DFT results

AgMg$_{2}$AlSe$_{4}$ (110) surface (space group I$\bar{4}$2m), terminated by AgAlSe$_{2}$ over Se, from the bulk band edges
functional: HSE06
surface ionization potential: 6.66 eV

MnOF$_{2}$ (space group P2$_{1}$/c)
functional: r2SCAN+U
B: 33.1 GPa